First-principles data

1. Cr5GeB2 (I4/mcm): r2SCAN net magnetic moment μ 0.00 Bohr magnetons per atom
2. orthorhombic Sc2TiS4 (Cmmm), keeping the Sc2HfS4 lattice: HSE12s net magnetic moment μ 0.15 Bohr magnetons per atom
3. Co2PtNi (Amm2), -4.5% biaxial strain in the (100) plane, other dimensions held: PBEsol net magnetic moment μ 1.12 Bohr magnetons per atom
4. monoclinic ZrNbTe4 (C2/m): r²SCAN+rVV10 (remark: the magnetic order is undecided) net magnetic moment μ 0.02 Bohr magnetons per atom
5. orthorhombic ScMoB4 (Immm): PBEsol net magnetic moment μ 0.00 Bohr magnetons per atom
6. orthorhombic Sc2Co2Al (Immm): r2SCAN net magnetic moment μ 0.00 Bohr magnetons per atom
7. orthorhombic Y3BiSb2 (Immm): r2SCAN net magnetic moment μ 0.00 Bohr magnetons per atom
8. orthorhombic NaLiMnCl4 (Imma): r²SCAN+U net magnetic moment μ 0.00 Bohr magnetons per atom
9. hexagonal Gd3CoAl3Si2 (P-62m): r2SCAN net magnetic moment μ 0.00 Bohr magnetons per atom
10. orthorhombic Nb8Fe (Fmmm): r2SCAN net magnetic moment μ 0.00 Bohr magnetons per atom
11. orthorhombic Si3N4 (Imma): r2SCAN net magnetic moment μ 0.00 Bohr magnetons per atom
12. CsIrNbO6 (Imma): r2SCAN net magnetic moment μ 0.00 Bohr magnetons per atom